DFT results

Formula	Space group	Theory	Result
lithium thiogallate (LiGaS2)	No. 156	PET-MAD-S 1.6 (machine-learned potential)	volume of the conventional unit cell (Z = 1) 79.99 Å³
lithium orthotantalate (Li3TaO4)	No. 12	r²SCAN	cell volume V (Z = 2) 149.1 Å³; volume per atom 9.317 Å³
Y2HfSiO7	Cm	GGA-PBEsol	volume of the unit cell (22 atoms) 316.7 Å³
lead nickelate (PbNiO3)	No. 148	r²SCAN+U	unit cell volume (hexagonal axes, Z = 6) 360.3 Å³; volume per atom 12.01 Å³
Ag2CrO4	Pnma	PBE+U	unit cell volume 407.7 Å³; number of atoms in the cell 28; volume per atom 14.56 Å³
potassium hexafluorohafnate (K2HfF6)	No. 15	r²SCAN	unit cell volume (Z = 4) 512.6 Å³
Ga5PAs3Sb	No. 160	r²SCAN	volume of the unit cell (hexagonal axes) 702.2 Å³; number of formula units Z 3
InAl4P4Sb	R3m	GGA-PBEsol	conventional cell volume (hexagonal axes) 689.8 Å³; number of atoms in the cell 30; volume per atom 22.99 Å³